Within DFT-r2SCAN, Ti4PtZn3 in Pmma is found to have an energy above hull of 55 meV/atom, a cohesive energy of 4.04 eV/atom, a states at Fermi level of 0.61 per eV per atom, an unenhanced Sommerfeld coefficient of 11.44 mJ/(mol K²), a density of 7.86 g/cm³ and a formation energy with spin-orbit coupling of -0.435 eV/atom.

GaZn2RuSr in P4/mmm was studied in DFT-r2SCAN, where its energy above hull equals 10 meV/atom, its cohesive energy equals 3.07 eV/atom, its states at Fermi level equals 0.32 per eV per atom, its unenhanced Sommerfeld coefficient equals 3.75 mJ/(mol K²) and its density equals 5.88 g/cm³.

Within r²SCAN+rVV10, CuRbBr3 in I4/mmm is found to have an energy above hull of 0.0 meV/atom, a cohesive energy of 2.95 eV/atom, a states at Fermi level of 0.13 per eV per atom, an unenhanced Sommerfeld coefficient of 1.50 mJ/(mol K²) and a density of 4.64 g/cm³.

AlCu4La in Cmmm was studied in DFT-r2SCAN, where its energy above hull equals 0.0 meV/atom, its cohesive energy equals 4.13 eV/atom, its states at Fermi level equals 0.48 per eV per atom, its unenhanced Sommerfeld coefficient equals 6.78 mJ/(mol K²) and its density equals 7.17 g/cm³.

Within r²SCAN+rVV10, Sc6CuBr10 in P-1 is found to have an energy above hull of 0.0 meV/atom, a cohesive energy of 4.21 eV/atom, a states at Fermi level of 0.41 per eV per atom, an unenhanced Sommerfeld coefficient of 16.5 mJ/(mol K²) and a density of 4.27 g/cm³.

Within DFT-r2SCAN, Pt6RhRu in P4/mmm is found to have an energy above hull of 25 meV/atom, a cohesive energy of 5.72 eV/atom, a states at Fermi level of 1.28 per eV per atom, an unenhanced Sommerfeld coefficient of 24.08 mJ/(mol K²), a density of 19.07 g/cm³ and a formation energy with spin-orbit coupling of 0.005 eV/atom.

Within DFT-r2SCAN, GaCu5Si in Cmcm is found to have an energy above hull of 74 meV/atom, a cohesive energy of 3.87 eV/atom, a states at Fermi level of 0.24 per eV per atom, an unenhanced Sommerfeld coefficient of 4.06 mJ/(mol K²) and a density of 7.88 g/cm³.

Within DFT-r2SCAN, Cm6ZrO12 in R-3 is found to have an energy above hull of 0.0 meV/atom, a cohesive energy of 6.72 eV/atom, a states at Fermi level of 0.35 per eV per atom, an unenhanced Sommerfeld coefficient of 0.99 ×10⁻⁴ k_B/K per atom, a density of 10.49 g/cm³ and a net moment of 40 μB per formula unit.

Within DFT-r2SCAN, CuHoGe in P6_3mc is found to have an energy above hull of 0.0 meV/atom, a states at Fermi level of 0.13 per eV per atom, an unenhanced Sommerfeld coefficient of 0.93 mJ/(mol K²) and a density of 9.05 g/cm³.

WTi in Pmmn was studied in DFT-r2SCAN, where its energy above hull equals 46 meV/atom, its cohesive energy equals 6.33 eV/atom, its states at Fermi level equals 1.01 per eV per atom, its unenhanced Sommerfeld coefficient equals 4.76 mJ/(mol K²), its density equals 11.89 g/cm³ and its formation energy with spin-orbit coupling equals 0.006 eV/atom.

GaRhRuNb in I-4m2 was studied in DFT-r2SCAN, where its energy above hull equals 55 meV/atom, its cohesive energy equals 5.83 eV/atom, its states at Fermi level equals 0.29 per eV per atom, its unenhanced Sommerfeld coefficient equals 2.76 mJ/(mol K²) and its density equals 10.34 g/cm³.

Ga2CrNb6 in P-62m was studied in DFT-r2SCAN, where its energy above hull equals 114 meV/atom, its cohesive energy equals 5.44 eV/atom, its states at Fermi level equals 0.86 per eV per atom, its unenhanced Sommerfeld coefficient equals 18.27 mJ/(mol K²) and its density equals 8.21 g/cm³.